Calculated properties

BaTiMnAs₂O (Pmmm) / HSE06 hybrid DFT / calculated VBM–CBM gap: 0.00 eV
ScCu₂Ga₄ (R3̄m), at the lattice parameters of ScIr₂Ga₄ / HSE06 hybrid DFT / calculated VBM–CBM gap: 0.00 eV
Ba₂Y₂S₅ (P2₁/m) / HSE06 hybrid DFT / calculated VBM–CBM gap: 2.38 eV
A15 Nb₃Si (Pm3̄n), biaxially strained by -1.2% in the (111) plane / r2SCAN meta-GGA / calculated VBM–CBM gap: 0.00 eV [measured: unstrained Nb3Si (A15, Pm-3n): band gap = 0 eV (a metal, no gap)]
Fe₅Co₃PtNi (P4mm) / MS2 / calculated VBM–CBM gap: 0.00 eV
CaCu2GaSi (I4mm) / HSE06 hybrid DFT / calculated VBM–CBM gap: 0.00 eV
NaZrS₂ (R3̄m) / TM / calculated VBM–CBM gap: 0.00 eV
CaSc2S4 (Pnma) / HSE06 hybrid DFT / calculated VBM–CBM gap: 2.26 eV
CoMnWO₆ (P3̄1c) / HSE06 hybrid DFT / calculated VBM–CBM gap: 2.79 eV
Ti₄Nb₂C₃Sb₃ (C2/c) / r2SCAN meta-GGA / calculated VBM–CBM gap: 0.00 eV
V7Pt (I4/mmm) / r2SCAN meta-GGA / calculated VBM–CBM gap: 0.00 eV
K2SnF6·H2O (Fddd) / HSE06 hybrid DFT / calculated VBM–CBM gap: 6.47 eV